First-principles data

crystal & symmetry & case & functional & remark & result \\
\hline
Sr$_{2}$CuZn$_{4}$Si$_{3}$ & P$\bar{4}$m2, no. 115 & - & r2SCAN & - & real part of the relative permittivity at 633 nm 9.9; absorptive part ε$_{2}$ of the complex permittivity for 633 nm light 16 \\
Ga$_{4}$Sb$_{3}$As & P$\bar{4}$3m, no. 215 & Ga vacancy defect & HSE06 & further charges may be stable & transition level (+/−) above E$_{v}$ 0.16 eV; transition level (+/−) below E$_{c}$ 0.31 eV; double acceptor level (−/2−) above E$_{v}$ 0.29 eV; double acceptor level (−/2−) below E$_{c}$ 0.17 eV \\